Task: estimate the DFT-PBEsol result for tetragonal Nb2Fe3Al (P4/mmm, no. 123) (remark: another spin order may be lower).
Answer: total magnetic moment per formula unit 1.01 μ_B